Simulation summary

formula & space group & theory & result \\
\hline
ZrMoS2Te2 & Cm & r²SCAN+D3(BJ) & volume of the conventional unit cell (Z = 2) 282.9 Å³ \\
Pb5Sn3 & P4/mmm & DFT (PBEsol) & volume of the unit cell 229.8 Å³; number of formula units Z 1; volume per atom 28.73 Å³ \\
Hf2MoCd & P4/mmm & DFT (LDA) & unit cell volume 74.39 Å³; number of formula units Z 1 \\
Ca7Ti6Al5 & P-4m2 & DFT (r2SCAN) & cell volume V (36 atoms) 976.7 Å³ \\